Computed values

Crystal, Space group, System, Method, Result
Ga4Ni8VTa3, "Pm-3m, cubic", -, DFT (r2SCAN), crystal density 10.97 g/cc; energy above the convex hull of competing phases 37 meV atom⁻¹; atomization energy per atom 5.17 eV/atom; Fermi-level density of states 0.57 per eV per atom
SrLaPt2Ga2, P-3m1, -, DFT (r2SCAN), real permittivity ε′ at 633 nm -6.2; ε_2 at 633 nm 7.1
Ni2AuCa2, "Immm, orthorhombic", in the Ca2RhNi2 lattice, DFT-PBEsol, electrical resistivity at 300 K 15.5 μΩ·cm
CuGeAsSe, "R3m, rhombohedral", -, DFT (r2SCAN), root-mean-square displacement of Cu along one axis at 0 K 0.050 angstrom; root-mean-square displacement of Ge along one axis at 0 K 0.042 angstrom; root-mean-square displacement of As along one axis at 0 K 0.041 angstrom; root-mean-square displacement of Se along one axis at 0 K 0.042 angstrom